DFT results

BaCoO2 in I-42d was studied in r2SCAN, where its volume of the unit cell equals 244.5 Å³, its number of formula units Z equals 4 and its volume per atom equals 15.28 Å³.
beta-Hf2O9P2 was studied in r2SCAN, where its unit cell volume equals 679.1 Å³, its number of formula units Z equals 4 and its volume per atom equals 13.06 Å³.
Within r²SCAN+rVV10, MnScGe in P-62m, no. 189 is found to have a unit cell volume (9 atoms) of 153.7 Å³.
Rb2BaAcF8 in I-4m2 was studied in r2SCAN, where its unit cell volume (Z = 2) equals 493.4 Å³ and its volume per atom equals 20.56 Å³.
Within r²SCAN+D3(BJ), C14H16Cu2N8S4 in P-1, no. 2 is found to have a unit cell volume of 472.0 Å³ and a number of atoms in the cell of 44.
Fe17Mn12 in I-43m, no. 217 was studied in r2SCAN, where its cell volume V equals 718.0 Å³ and its number of atoms in the cell equals 58.
Within r2SCAN, Co2Ge in P4/nmm is found to have a cell volume V (6 atoms) of 73.50 Å³ and a volume per atom of 12.25 Å³.
Within r2SCAN, CsZnAlAs2 in I-4m2 is found to have a cell volume of 262.0 Å³ and a number of atoms in the cell of 10.
Within PBEsol, Pt3Ir in Pmmm, no. 47 is found to have a unit-cell volume (4 atoms) of 59.10 Å³.
Within r2SCAN, NbTaSrBa3O9 in P3m1, no. 156 is found to have a unit cell volume (Z = 1) of 234.6 Å³.
Co4Ag in R-3m was studied in MACE-MPA-0 (machine-learned potential), where its unit cell volume (hexagonal axes) equals 187.2 Å³, its number of atoms in the cell equals 15 and its volume per atom equals 12.48 Å³.
Zn15Ge16BiP32 in I-4, no. 82 was studied in r2SCAN, where its unit-cell volume equals 2597 Å³, its number of atoms in the cell equals 128 and its volume per atom equals 20.29 Å³.
PbK2Si3O9 in P63/m, no. 176 was studied in r2SCAN, where its conventional cell volume equals 428.1 Å³ and its number of atoms in the cell equals 30.
Within r²SCAN+rVV10, FrAsCl6 in C2/c is found to have a unit cell volume of 907.2 Å³ and a number of atoms in the cell of 32.
Mn2NiRaO6 in Cm, no. 8 was studied in r²SCAN+U, where its volume of the conventional unit cell (20 atoms) equals 277.0 Å³.
GaCoTb3S7 in P63, no. 173 was studied in r2SCAN, where its unit-cell volume equals 493.0 Å³, its number of atoms in the cell equals 24 and its volume per atom equals 20.54 Å³.
K3Na3Ge4O in P63mc was studied in r2SCAN, where its volume of the conventional unit cell (22 atoms) equals 675.8 Å³ and its volume per atom equals 30.72 Å³.
Within r²SCAN+D4, 1T-SiTe2 is found to have a volume of the unit cell (Z = 1) of 84.30 Å³.
Within PBEsol, ordered TiSi0.5Ge0.5Te in P-4m2, no. 115 is found to have a cell volume (6 atoms) of 112.3 Å³ and a volume per atom of 18.71 Å³.
HfS2 in C2/m, no. 12 was studied in r²SCAN+D3(BJ), where its volume of the conventional unit cell equals 271.2 Å³ and its number of atoms in the cell equals 12.
Si7C in Amm2 was studied in PBE, where its volume of the unit cell (16 atoms) equals 282.7 Å³.
ScInO3 in R3c was studied in MACE-MPA-0+D3(BJ) (machine-learned potential), where its unit cell volume (hexagonal axes, 30 atoms) equals 371.8 Å³ and its volume per atom equals 12.39 Å³.
tetragonal Mo5Si3 in I4/mcm, no. 140 was studied in PET-OMATPES (a learned potential that was trained on r²SCAN), at its own relaxed structure and not DFT's, where its unit cell volume (Z = 4) equals 455.7 Å³.
Within CHGNet 0.3.0 (machine-learned potential), Ni3Mg in P63/mmc, no. 194 is found to have a unit cell volume (Z = 2) of 97.51 Å³.